Computed values

Task: estimate the PET-OMAD, Reuss's bound at 300 K (on a structure that the potential relaxed and DFT didn't) result for rhombohedral Li2Ti2CO2 [R-3m].
Answer: Reuss bulk modulus at 300 K by a learned potential 110 GPa

Q: What does r²SCAN give for LaYAg2 [Fm-3m]?
A: The theoretical band gap is 0.0 eV.

Task: estimate the r²SCAN+rVV10 result for monoclinic AlTeI [P21/m].
Answer: density 4.27 g/cm³, energy above competing phases 17 meV/atom and cohesive energy 3.20 eV/atom

Task: estimate the r²SCAN result for tetragonal Y3Co2B2N3 [I4/mmm].
Answer: largest atomic moment 0.12 μB, magnetisation 0.02 T, size of the spin polarisation at Fermi level 26 % and lead of parallel spins over the best other order 1 meV per magnetic atom

Q: What does HSE give for tetragonal Rb2PdI2Br4 [I4/mmm]?
A: The theoretical band gap is 1.1 eV.

Task: estimate the r²SCAN result for rhombohedral Bi(IO3)3 [R-3].
Answer: electronic permittivity 4.34

Task: estimate the r²SCAN result for hexagonal LuPd2Al [P63/mmc] (substrate: Si(111)).
Answer: strain at the best simple match to Si(111) 10.7 %, strain at the best match to Si(111) that keeps its symmetry 3.1 %, strain at the best simple match to Si(111) that keeps its symmetry 10.7 % and smallest cell that fits Si(111) within 2% 116 Å²

Task: estimate the r²SCAN+rVV10 result for Tl2Cu2Hf3Se8 [C2/m].
Answer: density 7.86 g/cm³, energy above competing phases -1 meV/atom and cohesive energy 4.75 eV/atom

Task: estimate the r²SCAN result for monoclinic TlCr(SO4)2 [C2/m].
Answer: volume 14 Å³/atom

Q: What does r²SCAN give for tetragonal BiUTe [P4/nmm]?
A: The formation energy is -0.8 eV/atom.

Task: estimate the r²SCAN+rVV10 result for Zn7Sb2 [R-3m].
Answer: width of the hyperbolic range of photon energy 0.00 eV, chroma C* 1, lightness L* 93, redness a* 0.00, yellowness b* 1 and least plasma energy over polarisations 6.98 eV

Task: estimate the GGA-PBEsol result for B2 IrAl.
Answer: shear modulus (Hill average) 100.5 GPa, Young's modulus (Hill average) 265.6 GPa, elastic constant C11 331.5 GPa, elastic constant C12 208.0 GPa, elastic constant C44 139.2 GPa and Poisson's ratio (Hill average) 0.322

Q: What does RPBE give for VWCN [R3m]?
A: The density of states within about 0.2 eV of the Fermi level is 0.453 states/eV per atom and the mean Fermi velocity is 4.394 10⁵ m/s.

Task: estimate the r²SCAN result for hexagonal Th5Si3 [P63/mcm].
Answer: root-mean-square Fermi velocity 3.76 10⁵ m/s

Task: estimate the r²SCAN, for the best-conducting or the mean polarisation result for tetragonal BaW2P2 [I4/mmm].
Answer: energy of the lowest plasmon for the best-conducting or the mean polarisation 18.12 eV

Task: estimate the rev-vdW-DF2 result for cubic Cs2TaCl6 [Fm-3m].
Answer: largest atomic moment 0.54 μB, magnetisation 0.04 T, size of the spin polarisation at Fermi level 100 % and lead of parallel spins over the best other order 22 meV per magnetic atom